Calculated properties

With PBEsol, we obtain for Si2 Ta1 Ti3 [No. 42] a unit cell volume (Z = 4) of 367.0 Å³ and a volume per atom of 15.29 Å³.